Simulation summary

## ordered Ta0.75Nb0.25C (space group Cmmm)
DFT (r2SCAN) results
ρ(300 K) for 8 nm × 8 nm wire from r2SCAN: 27.9 micro-ohm cm